First-principles data

HSE06 hybrid DFT run on ScVSi in P4/nmm, No. 129 finished: unit cell volume (Z = 2) = 98.55 Å³, volume per atom = 16.43 Å³
r2SCAN meta-GGA run on Y₃Si₂O₈Cl in Pnma, No. 62 finished: unit cell volume (56 atoms) = 752.1 Å³
rev-vdW-DF2 run on PdGaF₇ in P1̄, No. 2 finished: unit cell volume (Z = 2) = 222.7 Å³
r2SCAN meta-GGA run on ZnGeP₂S₆ in P3̄1c, No. 163 finished: unit cell volume (20 atoms) = 440.4 Å³, volume per atom = 22.02 Å³
r2SCAN meta-GGA run on Mo₂C in Pbcn, No. 60 finished: unit cell volume (12 atoms) = 148.9 Å³, volume per atom = 12.41 Å³
r2SCAN+D4 run on ordered PI₀.₅Cl₃.₅ in Cm, No. 8 finished: unit cell volume (20 atoms) = 654.0 Å³
rev-vdW-DF2 run on TiAsI in P3m1, No. 156 finished: unit cell volume (Z = 1) = 75.68 Å³, volume per atom = 25.23 Å³
HSE12s run on TaPd₂In in P4/mmm, No. 123 finished: unit cell volume (Z = 1) = 68.97 Å³, volume per atom = 17.24 Å³
r2SCAN meta-GGA run on Ba₄SbBr₅ in C2/m, No. 12 finished: unit cell volume = 815.7 Å³, number of formula units Z = 2, volume per atom = 40.78 Å³
r2SCAN meta-GGA run on YLuAl₂O₆ in P4/mmm, No. 123 finished: unit cell volume = 98.71 Å³, number of atoms in the cell = 10, volume per atom = 9.871 Å³
DFT-LDA run on InNF in C2/m, No. 12 finished: unit cell volume = 216.8 Å³, number of formula units Z = 4
DFT-LDA run on ZnPd₅Al₄ in P4/mmm, No. 123 finished: unit cell volume = 137.1 Å³, number of atoms in the cell = 10
r2SCAN meta-GGA run on Mg₂Zr₂Ti in I4/mmm, No. 139 finished: unit cell volume = 217.5 Å³, number of atoms in the cell = 10, volume per atom = 21.75 Å³
r2SCAN+rVV10 run on C₇H₁₆N₆O₃ in P1̄, No. 2 finished: unit cell volume (64 atoms) = 519.7 Å³
MS0 run on TiRh₂Sn in Fmmm, No. 69 finished: unit cell volume (Z = 4) = 245.4 Å³
r2SCAN meta-GGA run on Co₄P₆N₁₂S in I4̄3m, No. 217 finished: unit cell volume (Z = 2) = 546.5 Å³, volume per atom = 11.88 Å³
r2SCAN meta-GGA run on Al₂InGaTe₃Se in Immm, No. 71 finished: unit cell volume (16 atoms) = 404.0 Å³, volume per atom = 25.25 Å³
GFN1-xTB (tight binding) run on NbMoS₃Se in P3m1, No. 156 finished: unit cell volume = 104.4 Å³, number of atoms in the cell = 6, volume per atom = 17.40 Å³
r2SCAN meta-GGA run on NaCd(SCN)3 in P63/m finished: unit cell volume = 526.2 Å³, number of atoms in the cell = 22
r2SCAN meta-GGA run on Na₅TlS₄ in P2₁2₁2, No. 18 finished: unit cell volume (Z = 2) = 494.2 Å³
DFT (PBEsol) run on Nb₅Tl₂Te₂ in I4/mmm, No. 139 finished: unit cell volume (18 atoms) = 395.6 Å³, volume per atom = 21.98 Å³
MACE-MPA-0 (machine-learned potential) run on Ti₂CO in R3̄m, No. 166 finished: unit cell volume (hexagonal axes) = 121.4 Å³, number of formula units Z = 3
r2SCAN meta-GGA run on TaMo in Pm3̄m, No. 221 finished: unit cell volume = 33.24 Å³, number of formula units Z = 1
WC run on B2 YZn finished: unit cell volume (2 atoms) = 43.51 Å³
r2SCAN meta-GGA run on Ta₅W₄Ru in P4/mmm, No. 123 finished: unit cell volume (Z = 1) = 165.8 Å³, volume per atom = 16.58 Å³
DFT (PBEsol) run on Ga in Cmce finished: unit cell volume (8 atoms) = 155.2 Å³
MACE-MPA-0 (machine-learned potential) run on FeNi6Ge in P4/mmm finished: unit cell volume (8 atoms) = 90.41 Å³
DFT (PBEsol) run on TiSi₂ in Fm3̄m, No. 225 finished: unit cell volume (Z = 4) = 202.8 Å³, volume per atom = 16.90 Å³
DFT (PBEsol) run on La3Ti2N6 in I4/mmm finished: unit cell volume (Z = 2) = 311.8 Å³
DFT (PBE) run on CaZn₂Sb₂ in P3̄m1, No. 164 finished: unit cell volume (Z = 1) = 130.8 Å³
DFT (PBEsol) run on MgGa₂Se₄ in R3m, No. 160 finished: unit cell volume (hexagonal axes, 42 atoms) = 950.0 Å³, volume per atom = 22.62 Å³
rev-vdW-DF2 run on 3R-NbSe₂ in R3m, No. 160 finished: unit cell volume (hexagonal axes, Z = 3) = 196.6 Å³